First-principles data

We ran r2SCAN on Pd5Zn4Al (P4/mmm, no. 123) (remark: metallic, and in good metals electrons carry most of the heat) and found that its bulk over shear modulus is 3.14, its longitudinal sound speed is 4.85 km/s, its transverse sound speed is 2.29 km/s, its mean sound speed is 2.58 km/s, its Debye temperature is 319 K and its minimum lattice thermal conductivity is 0.90 W/(m K).

We ran HSE06 on FeTa4S8 (P6_3/mmc, no. 194) and found that its calculated band gap is 0.0 eV.

When Sb incorporated on the Sn sublattice (Sb_{Sn}) in Ag2HgSnSe4 (Pmn2_1, no. 31) (at the chemical potential limit most favorable to the defect) is calculated with r²SCAN+rVV10 with HSE06 band edges (remark: further charges may be stable), the formation energy with Fermi level at valence band top (charge +1) is 0.17 eV and the formation energy with Fermi level at valence band top (charge -1) is 1.46 eV.

When Au4InSn5 (Immm, no. 71) is calculated with r2SCAN, the colour CIELAB (L*) is 88, the colour CIELAB (a*) is 1, the colour CIELAB (b*) is 4 and the colour CIELAB (C*) is 4.